Calculated properties

formula  symmetry  functional  remark  result
Ti3Mo5  Im-3m, #229  PET-OMat-S (machine-learned potential)  -  conventional cell volume (Z = 2) 251.9 Å³
BaCaPd2O5  R3, #146  r2SCAN meta-GGA  -  unit-cell volume (hexagonal axes) 1233 Å³; number of atoms in the cell 81
Li2TaNbO6  P1, #1  DFT (PBEsol)  -  unit cell volume 122.5 Å³; number of formula units Z 1
CsNaMg2As2  P4mm, #99  SCAN+rVV10  -  unit cell volume 171.4 Å³; number of formula units Z 1; volume per atom 28.56 Å³
Al2Cu  I4_1/amd, #141  SG4  -  cell volume (12 atoms) 177.0 Å³
SnO2  P3_221, #154  DFT (PBE)  -  volume of the unit cell 164.6 Å³; number of formula units Z 3
Ca2MgZn3O6  R3, #146  DFT (PBE)  -  cell volume V (hexagonal axes) 502.1 Å³; number of atoms in the cell 36
Ta2Nb4AsP5  Cm, #8  r2SCAN meta-GGA  -  unit-cell volume 387.6 Å³; number of atoms in the cell 24
AuCuO  Cmme  DFT (PBE)  -  unit-cell volume (Z = 4) 188.9 Å³; volume per atom 15.74 Å³
Rb2RhCl4F  P4/mmm, #123  r2SCAN+rVV10  -  unit-cell volume 214.6 Å³; number of formula units Z 1
Mg3O2S  P-3m1  SevenNet-0 (machine-learned potential)  -  unit cell volume (Z = 1) 73.22 Å³; volume per atom 12.20 Å³
Fe3NiB4  Cm, #8  DFT (PBE)  -  conventional cell volume 127.3 Å³; number of atoms in the cell 16; volume per atom 7.955 Å³
SiO2  Pna21  DFT (PBE)  -  unit cell volume (12 atoms) 185.7 Å³
Cd2Zn3S4Se  Imm2, #44  DFT (PBEsol)  -  volume of the conventional unit cell (20 atoms) 437.7 Å³; volume per atom 21.88 Å³
FrCeCuTe3  Cmcm, #63  r2SCAN+rVV10  -  cell volume V 859.4 Å³; number of formula units Z 4; volume per atom 35.81 Å³
LaCuGa  P6_3/mmc, #194  r2SCAN meta-GGA  doubtful: it relaxed to a cell whose proportions differ from the given one's by over 8%  unit cell volume 135.6 Å³; number of formula units Z 2
Ba2ZnV2O8  P2_1/c, #14  HSE06+D3  -  unit cell volume (52 atoms) 766.5 Å³
MgBe2Te3  Cc  r2SCAN+rVV10  -  unit-cell volume (Z = 4) 617.3 Å³
ZnMo2O4  C2/c, #15  r2SCAN+U  -  volume of the unit cell (Z = 8) 704.5 Å³
HfIr  P4/mmm  HSE06 hybrid DFT  -  unit cell volume (2 atoms) 34.13 Å³
CSe2  Cmce, #64  optB88-vdW  -  unit cell volume (Z = 4) 341.3 Å³; volume per atom 28.44 Å³
rocksalt HfN  -  AM05  -  cell volume V (8 atoms) 91.11 Å³
CoAg5  P4/mmm, #123  r2SCAN+rVV10  -  conventional cell volume 96.14 Å³; number of atoms in the cell 6; volume per atom 16.02 Å³
Mn2FeSn  P4/mmm, #123  rMS-RPBEl  doubtful  volume of the unit cell (Z = 1) 57.92 Å³; volume per atom 14.48 Å³